- Sr2Pd4PtSn3 (space group P-4m2): DFT (r2SCAN) absorption of a small sphere in water (400 to 700 nm) 31 μm²/μm³, absorption of a small sphere in water (700 to 1350 nm) 6.0 μm²/μm³
- AgMoO6As (space group No. 19), temperature: 300: Boltzmann equation in PET-MAD, on a structure that the potential relaxed and DFT didn't mean lattice thermal conductivity at 300 K by the Boltzmann equation in a learned potential 0.89 W/(m K), lattice thermal conductivity in its best direction at 300 K by the Boltzmann equation in a learned potential 1.37 W/(m K), lattice thermal conductivity in its worst direction at 300 K by the Boltzmann equation in a learned potential 0.57 W/(m K), ratio of the best direction's lattice thermal conductivity to the worst's at 300 K by the Boltzmann equation in a learned potential 2.41, mean lattice thermal conductivity with one isotope of each element at 300 K by the Boltzmann equation in a learned potential 0.89 W/(m K), mean width of the phonons, as a share of their frequency, at 300 K by the Boltzmann equation in a learned potential 6.85 %